Calculations on Hf2CoAl4 (#8) with HSE06 yield a theoretical VBM–CBM gap of 0.00 eV.
Experiment gives In2Ge2O7 (C2/m) a band gap of 4.43 eV. With HSE06, we obtain for cubic indium germanate a theoretical VBM–CBM gap of 3.15 eV.
Calculations on SrTiGe (P4/nmm) with AM05 yield a theoretical VBM–CBM gap of 0.00 eV.
With HSE06, we obtain for C15H14Br2O4 (P-1) a theoretical VBM–CBM gap of 3.39 eV.
Calculations on K2Na2TiTe4 (C222) (+1% biaxial strain in the (100) plane) with HSE06 yield a theoretical VBM–CBM gap of 2.23 eV.
Calculations on Sr2Ti13O22 (C2) with HSE06 yield a theoretical VBM–CBM gap of 1.61 eV.
With PBEsol, we obtain for GaAl2As3 (#156) a theoretical VBM–CBM gap of 1.05 eV.
Calculations on AgCuSbS4 (Imma) with HSE06 yield a theoretical VBM–CBM gap of 0.20 eV.
With HSE06+D3(BJ), we obtain for TiSnTaSe6 (#156) (-1% isotropic strain within the (10-10) plane) a theoretical VBM–CBM gap of 0.00 eV.
Calculations on V6ZnAu (#200) with HSE06 yield a theoretical VBM–CBM gap of 0.00 eV.
Calculations on ScTi4Se8 (#5) with r²SCAN yield a theoretical VBM–CBM gap of 0.00 eV.
Calculations on TaNbCN (P63mc) with r²SCAN yield a theoretical VBM–CBM gap of 0.00 eV.
Calculations on the (101) facet of TaIr4Al5 (#123) (8.7 Å slab) with r²SCAN yield a theoretical VBM–CBM gap of 0.00 eV.
Calculations on Al4AsP3 (P63mc) with HSE06 yield a theoretical VBM–CBM gap of 2.45 eV.
With HSE06, we obtain for Fe2Co4ZnSi (#123) (superlattice with 1/1 periodicity) a theoretical VBM–CBM gap of 0.00 eV.
Calculations on NaZn(CO3)(OH) (#7) with HSE06 yield a theoretical VBM–CBM gap of 5.62 eV.